First-principles data

Compound	Symmetry	Case	Theory	Result
NaBr	-	Na migration by the vacancy mechanism, rock-salt, charge -1	CCSD(T) embedded in RPA+	1NN hop barrier (d = 4.21 Å) 0.61 eV
Cr₂Mn₂Fe₂GeSi	P4̄m2	-	r2SCAN	CIE L* 81; color coordinate a* 1; color parameter b* 6; chroma C* 6